| compound | space group | method | result | experimental value |
|---|---|---|---|---|
| triclinic Mn₁₂O₇F₁₇ | P1, triclinic | r²SCAN+U | E_hull 52 meV atom⁻¹; mass density 4.35 g/cm3 | - |
| triclinic GeClF | P1, triclinic | r²SCAN+rVV10 | E_hull 33 meV atom⁻¹; E_coh 3.65 eV per atom; mass density 3.28 g/cm3 | - |
| Hg2GeS4 | I-4 | DFT (r2SCAN) | E_hull 12 meV atom⁻¹; E_coh 2.67 eV per atom; mass density 5.95 g/cm3; formation enthalpy with spin-orbit coupling -0.306 eV per atom | - |
| triclinic C₁₆H₁₈Cl₂N₂O₁₀Pd | P-1, triclinic | r²SCAN+rVV10 | E_hull 190 meV atom⁻¹; E_coh 4.82 eV per atom; mass density 1.91 g/cm3 | - |
| monoclinic BaAgScS₃ | P2₁/m, monoclinic | DFT (r2SCAN) | E_hull 25 meV atom⁻¹; E_coh 4.75 eV per atom; mass density 4.59 g/cm3 | - |
| rhombohedral ZnAlPSe | R3m, rhombohedral | DFT (r2SCAN) | E_hull 9 meV atom⁻¹; E_coh 3.53 eV per atom; mass density 3.91 g/cm3 | - |
| monoclinic K₂PbNpSe₄ | P2/m, monoclinic | r²SCAN+rVV10 | E_hull 0.0 meV atom⁻¹; E_coh 3.99 eV per atom; mass density 5.74 g/cm3; formation enthalpy with spin-orbit coupling -1.368 eV per atom | - |
| monoclinic C₈H₆Br₄ | P2₁/c, monoclinic | r²SCAN+rVV10 | E_hull 140 meV atom⁻¹; E_coh 4.55 eV per atom; mass density 2.77 g/cm3 | - |
| monoclinic RbAgI₄ | C2/m, monoclinic | r²SCAN+rVV10 | E_hull 76 meV atom⁻¹; E_coh 2.25 eV per atom; mass density 4.57 g/cm3; formation enthalpy with spin-orbit coupling -0.606 eV per atom | - |
| cubic CsBC₃BrF₉ | P2₁3, cubic | DFT (r2SCAN) | E_hull 368 meV atom⁻¹; E_coh 4.37 eV per atom; mass density 3.00 g/cm3 | - |
| monoclinic Ba₆RhSn₂ | P2₁/c, monoclinic | DFT (r2SCAN) | E_hull 33 meV atom⁻¹; E_coh 3.24 eV per atom; mass density 4.77 g/cm3; formation enthalpy with spin-orbit coupling -0.554 eV per atom | - |
| NaGeSbO5 | C2/c | DFT (r2SCAN) | E_hull 0.0 meV atom⁻¹; E_coh 4.53 eV per atom; mass density 5.00 g/cm3; formation enthalpy with spin-orbit coupling -1.812 eV per atom | - |
| RbAlSiO4 | Pna21 | DFT (r2SCAN) | E_hull 0.0 meV atom⁻¹; E_coh 5.93 eV per atom; mass density 3.16 g/cm3 | density = 3.14 g/cm³ |
| monoclinic Ba₂YNpO₆ | C2/m, monoclinic | r²SCAN+U | E_hull 0.0 meV atom⁻¹; mass density 7.06 g/cm3 | - |
| K2NpBr6 | P-31m | r²SCAN+rVV10 | E_hull 50 meV atom⁻¹; E_coh 3.54 eV per atom; mass density 3.80 g/cm3; formation enthalpy with spin-orbit coupling -1.792 eV per atom | - |
| rhombohedral GdAl₃(BO₃)₄ | R32, rhombohedral | DFT (r2SCAN) | E_hull 0.0 meV atom⁻¹; E_coh 6.75 eV per atom; mass density 4.33 g/cm3 | - |
| orthorhombic RbTaB₂O₆ | Pmn2₁, orthorhombic | DFT (r2SCAN) | E_hull 0.0 meV atom⁻¹; E_coh 6.59 eV per atom; mass density 4.56 g/cm3; formation enthalpy with spin-orbit coupling -2.780 eV per atom | - |
| monoclinic Cs₂Cd₂Te₂Se | C2/m, monoclinic | r²SCAN+rVV10 | E_hull 25 meV atom⁻¹; E_coh 2.69 eV per atom; mass density 5.12 g/cm3; formation enthalpy with spin-orbit coupling -0.980 eV per atom | - |
| rhombohedral Zn₂Fe₃CrO₈ | R-3m, rhombohedral | r²SCAN+U | E_hull 0.0 meV atom⁻¹; mass density 5.33 g/cm3 | - |
| tetragonal Sr₈Bi₄OF₂ | I4/mmm, tetragonal | r²SCAN+rVV10 | E_hull 18 meV atom⁻¹; E_coh 4.06 eV per atom; mass density 5.95 g/cm3; formation enthalpy with spin-orbit coupling -2.015 eV per atom | - |
| Na3CoO3 | P-1 | r²SCAN+U | E_hull 0.0 meV atom⁻¹; mass density 3.07 g/cm3 | - |
| monoclinic Rb₂IrCl₂F₄ | C2/m, monoclinic | DFT (r2SCAN) | E_hull 32 meV atom⁻¹; E_coh 3.71 eV per atom; mass density 4.49 g/cm3; formation enthalpy with spin-orbit coupling -2.092 eV per atom | - |
| C6H4Br2S3 | P21/c | r²SCAN+rVV10 | E_hull 226 meV atom⁻¹; E_coh 4.41 eV per atom; mass density 2.43 g/cm3 | - |
| monoclinic TlPb₂InF₈ | P2/m, monoclinic | DFT (r2SCAN) | E_hull 58 meV atom⁻¹; E_coh 3.93 eV per atom; mass density 7.31 g/cm3; formation enthalpy with spin-orbit coupling -2.422 eV per atom | - |